First-principles data

| Crystal | Space group | Theory | Remark | Conduction-band effective mass [mₑ] | expt. |
|---|---|---|---|---|---|
| La4CuAl3O12 | Im-3m | DFT-r2SCAN | - | 8.50 | - |
| K2NaYI6 | R3 | DFT-r2SCAN | doubtful | 2.73 | - |
| Rb2TiCl4Br2 | I4/mmm | DFT-r2SCAN | doubtful | 2.42 | - |
| GdH2Br | R-3m | r2SCAN+rVV10 | - | 3.80 | - |
| SnO2 | I4/m | DFT-r2SCAN | - | 0.32 | SnO2 (P42/mnm): electron mass 0.3 m_e (density-of-states) |
| FrAgGeO3 | C2/m | DFT-r2SCAN | - | 0.55 | - |
| RbNaLiAs | R3m | r2SCAN+rVV10 | - | 0.15 | - |
| TiSn2S3Se3 | P3m1 | r2SCAN+D3(BJ) | - | 0.85 | - |
| AgCuF4 | C2/c | DFT-r2SCAN | - | 2.00 | - |
| In2SeS | R3m | r2SCAN+rVV10 | - | 0.29 | - |
| C6H10O5 | P21 | r2SCAN+rVV10 | - | 11.00 | - |
| Pb2ZrTiO6 | P4/mmm | revTPSS | doubtful | 0.76 | - |